Computed values

Q: What does DFT-PBEsol give for ThPt3Be in P4mm?
A: The unit cell volume (5 atoms) is 84.15 Å³.

Q: What does hybrid DFT (HSE06) give for rhombohedral GaIn₃P₃Sb in R3m?
A: The unit cell volume (hexagonal axes, 24 atoms) is 634.7 Å³ and the volume per atom is 26.45 Å³.

Q: What does DFT (r2SCAN) give for orthorhombic PbRa₂F₆ in Immm?
A: The unit cell volume is 363.1 Å³ and the number of atoms in the cell is 18.

Q: What does PET-OMat-S (machine-learned potential) give for Fe2Pd3Ni in C2/m?
A: The unit cell volume (Z = 2) is 155.2 Å³.

Task: estimate the PET-OMAD-S (machine-learned potential) result for white tin (Sn).
Answer: unit cell volume 107.1 Å³ and number of atoms in the cell 4

Task: estimate the GFN1-xTB (tight binding) result for trigonal B₄P₃As in P3m1.
Answer: unit cell volume (8 atoms) 97.99 Å³ and volume per atom 12.25 Å³

Task: estimate the DFT-PBE result for orthorhombic NiHfSi₂ in Pmma.
Answer: unit cell volume (8 atoms) 121.9 Å³ and volume per atom 15.24 Å³

Task: estimate the DFT (r2SCAN) result for CaZn5Al7 in Imm2.
Answer: unit cell volume 431.1 Å³, number of atoms in the cell 26 and volume per atom 16.58 Å³

Task: estimate the SG4 result for IrRu6 in R-3m.
Answer: unit cell volume (hexagonal axes) 282.7 Å³ and number of atoms in the cell 21

Q: What does r2SCAN+U+rVV10 give for CsTl2VCl6 in R-3?
A: The unit cell volume (hexagonal axes, 30 atoms) is 933.9 Å³ and the volume per atom is 31.13 Å³.

Task: estimate the DFT-PBE result for orthorhombic Ga₂PSb in Pmn2₁.
Answer: unit cell volume 200.7 Å³ and number of formula units Z 2

Task: estimate the DFT (r2SCAN) result for tetragonal Cu₂GePbP₄ in I4̄.
Answer: unit cell volume 324.7 Å³ and number of atoms in the cell 16

Task: estimate the DFT (LDA) result for Ga2AlAs3 in I-4m2.
Answer: unit cell volume 268.2 Å³ and number of formula units Z 2

Task: estimate the vdW-DF3-opt1 result for tetragonal Ag₅Nb in P4/mmm.
Answer: unit cell volume (Z = 1) 100.9 Å³

Task: estimate the MACE-MPA-0 (machine-learned potential) result for Ta2NbGe2 in P4/mbm.
Answer: unit cell volume 163.5 Å³ and number of atoms in the cell 10

Q: What does PET-OMat-S (machine-learned potential) give for orthorhombic Al₂Ga₂N₃Sb in Cmm2?
A: The unit cell volume is 239.0 Å³ and the number of atoms in the cell is 16.